NaSc5Ir4Ag2 [P4/mmm] by DFT (r2SCAN) -> net magnetic moment 0.00 μB per formula unit
CoGeO3 [C2/c] by DFT (r2SCAN) (remark: doubtful: the cell isn't fully relaxed; other calculations of this phase find no net moment) -> magnetic moment 3.0 μB/formula unit
CsTlF3 [C2/m] by r2SCAN+rVV10 -> total spin moment 0.00 μB/formula unit
TiTaO4 [Cmmm] by DFT (r2SCAN) (remark: the magnetic order is undecided) -> net moment 0.00 μB per formula unit
MoCl3 [R-3c] by DFT (LDA) (remark: not the ground state; doubtful: a missing or small moment may come from starting with too little spin, or none) -> net magnetic moment 0.00 μB per formula unit
V2AgO6 [P-1] by DFT (PBEsol) (remark: other calculations of this phase find no net moment) -> net moment 0.97 μB/formula unit
LaMgSb2 [Pbcm] by optB86b-vdW -> net magnetic moment 0.00 μB/formula unit
Ba2CrSO6 [I4/mmm] by PBE+U (remark: another spin order may be lower) -> total magnetic moment 4.0 μB per formula unit
IrRuO3 [Pm-3m] by rev-vdW-DF2 (remark: doubtful) -> magnetic moment 0.00 μB/formula unit
Sm2Mo2C3 [C2/m] by DFT (PBEsol) (remark: other calculations of this phase find no net moment) -> magnetic moment 11.28 μB per formula unit
alpha-ThSi2-type LaSi2 by DFT (PBEsol) -> magnetic moment 0.00 μB/formula unit
PaPuO4 [I41/amd] by DFT (r2SCAN) -> total magnetic moment 5.00 μB/formula unit